First-principles data

formula  symmetry  functional  result
MoWFe2As4  Pm  PET-OMat-S (machine-learned potential)  volume of the conventional unit cell (8 atoms) 124.5 Å³
tetragonal intermetallic FeIr2Ga2Al  No. 129  r2SCAN meta-GGA  volume of the conventional unit cell 162.1 Å³; number of formula units Z 2
tetragonal Ba2MgS2I2  No. 139  r2SCAN meta-GGA  volume of the conventional unit cell (Z = 2) 449.1 Å³
orthorhombic intermetallic Mg3Hf2In3  No. 47  r2SCAN meta-GGA  volume of the conventional unit cell (Z = 1) 168.4 Å³
tetragonal Mo2Ru5BeB2 (molybdenum ruthenium beryllium boride)  No. 127  r2SCAN meta-GGA  volume of the conventional unit cell 235.8 Å³; number of atoms in the cell 20; volume per atom 11.79 Å³
sillenite Bi12TiO20  -  B3LYP  volume of the conventional unit cell 1133 Å³; number of formula units Z 2; volume per atom 17.16 Å³
ScBiRu2O6  R3  DFT (PBE)  volume of the conventional unit cell (hexagonal axes) 366.7 Å³; number of formula units Z 3; volume per atom 12.22 Å³
trigonal AsAl4B3N8  No. 156  r²SCAN+D3(BJ)  volume of the conventional unit cell 208.9 Å³; number of atoms in the cell 16; volume per atom 13.06 Å³